Simulation summary

fluorine (F) (space group C2/m), at 3 GPa
functional: HSE06+D3
calculated electronic band gap: 5.72 eV

ScAl3N4 (space group Amm2)
functional: DD-RSH-CAM
calculated electronic band gap: 4.92 eV

sodium magnesium iridium oxide (Na3MgIr2O6) (space group C2/m)
functional: r2SCAN
calculated electronic band gap: 0.64 eV

gallium(III) sulfide (Ga2S3) (space group I4_1md)
functional: DD-r2SCANH+SOC
calculated electronic band gap: 4.46 eV
expt.: Ga2S3 (α): band gap = 3.42 eV (77 K, transmission and reflectivity)

hafnium iron silicide (HfFeSi3) (space group Cmmm)
functional: r2SCAN
calculated electronic band gap: 0.00 eV

calcium gallium arsenide (CaGa2As2) (space group R-3m)
functional: r2SCAN0
calculated electronic band gap: 1.15 eV

gadolinium bismuth fluoride (GdBiF6) (space group Amm2)
functional: HSE06
calculated electronic band gap: 6.37 eV

CsAgIn2Cl8 (space group R-3)
functional: HSE06
calculated electronic band gap: 3.88 eV

Ca4As2BrI (space group R-3m)
functional: HSE06
calculated electronic band gap: 2.23 eV

Ca4P2O (space group I4/mmm)
functional: GW (G₀W₀@r2SCAN)
calculated electronic band gap: 2.63 eV

KNiPO4 (space group R-3)
functional: HSE06
calculated electronic band gap: 5.58 eV

barium calcium tantalum oxide (Ba2CaTaO6) (space group C2/m)
functional: MS1
calculated electronic band gap: 0.00 eV

Li4PdZrO6 (space group C2)
functional: HSE06
calculated electronic band gap: 3.54 eV

CsCl-type VRu, +4.5% uniaxial strain along [111], other dimensions held
functional: r2SCAN
calculated electronic band gap: 0.00 eV
expt.: unstrained VRu (CsCl type, Pm-3m): band gap = 0 eV (a metal, no gap)

silver niobium fluoride (AgNbF6) (space group R-3)
functional: r2SCAN
calculated electronic band gap: 3.01 eV

cesium lithium strontium bromide (Cs2LiSrBr5) (space group Cmc2_1)
functional: HSE06
calculated electronic band gap: 5.50 eV

Si2Sb2TeSe5 (space group P1)
functional: HSE06+D3(BJ)
calculated electronic band gap: 1.07 eV

Nb-W-Co-Pt compound Nb4W2CoPt (space group R-3m)
functional: HSE06
calculated electronic band gap: 0.00 eV

cesium silver vanadium sulfide (Cs2AgVS4) (space group Fddd)
functional: HSE06
calculated electronic band gap: 2.41 eV

magnesium titanium nitride (MgTiN2) (space group I4_1/amd), on the lattice of MgTaN2
functional: PBEsol
calculated electronic band gap: 0.00 eV

Zn2AsI (space group I-42d)
functional: HSE06
calculated electronic band gap: 2.24 eV

cesium lutetium sulfide (CsLu7S11) (space group Cmce)
functional: PBE+D3
calculated electronic band gap: 1.77 eV

Sc-Mg-In compound Sc2MgIn2 (space group P4/mbm)
functional: r2SCAN
calculated electronic band gap: 0.00 eV

La3GeS2 (space group P-3m1)
functional: r2SCAN+rVV10
calculated electronic band gap: 0.00 eV

ZrSn3O8 (space group Cmmm)
functional: HSE06
calculated electronic band gap: 3.78 eV

tantalum(V) nitride (Ta3N5) (space group Cmcm), on the r2SCAN structure
functional: CAM-B3LYP
calculated electronic band gap: 5.06 eV

Ba2Ag2S2Se (space group C2/m)
functional: HSE06
calculated electronic band gap: 2.00 eV

magnesium manganese vanadium oxide (Mg30MnVO32) (space group P4/mmm)
functional: HSE06
calculated electronic band gap: 3.23 eV

CuZn(OH)3Cl (space group P2_1/m)
functional: HSE06
calculated electronic band gap: 4.04 eV

InGa2AlO6 (space group R-3), at 5 GPa
functional: MS-B86bl
calculated electronic band gap: 3.00 eV

francium yttrium selenide (FrYSe2) (space group R-3m)
functional: HSE06
calculated electronic band gap: 2.61 eV

BeHgSiGeAs4 (space group I-4), 1 + 1 superlattice
functional: r2SCAN
calculated electronic band gap: 0.68 eV